We ran r2SCAN+rVV10 on C$_{12}$H$_8$BrF$_3$N$_2$O$_3$ (space group P$\bar{1}$) and found that its unit-cell volume is 598.6 Å³, its number of formula units Z is 2 and its volume per atom is 10.32 Å³. We ran BEEF-vdW on La$_{10}$OSe$_{14}$ (space group I4$_1$/acd) and found that its unit-cell volume is 5520 Å³, its number of formula units Z is 8 and its volume per atom is 27.60 Å³. We ran PBE on NaCuH2O2 (space group C2) and found that its unit-cell volume (Z = 2) is 143.5 Å³. When Ge$_2$SnSiO$_8$ (space group Immm) is calculated with PBEsol, the unit-cell volume is 233.8 Å³ and the number of formula units Z is 2.